Compound, Symmetry, System, Functional, Longest center-to-vertex distance in the In coordination polyhedron [Å], Strain perpendicular to the (001) plane [%]
Pd9AlIn2, Immm, +0.8% biaxial strain in the (001) plane, r2SCAN, 2.893, -1.051